{"compound": "Ga2Au2CaSr", "space_group": "P-3m1, #164", "method": "DFT-r2SCAN", "states at Fermi level with spin-orbit coupling [per eV per atom]": 0.51}
{"compound": "MoW2Ta3", "space_group": "Cmmm, #65", "method": "DFT-r2SCAN", "states at Fermi level with spin-orbit coupling [per eV per atom]": 0.74}